Computed values

[r2SCAN + spin-orbit coupling] SrZnO2 in Pna21, electrons: Seebeck coefficient at 600 K (doping 1e+18 per cm³) = -452 μV/K, Seebeck coefficient at 600 K (doping 1e+19 per cm³) = -259 μV/K, Seebeck coefficient at 600 K (doping 1e+20 per cm³) = -97 μV/K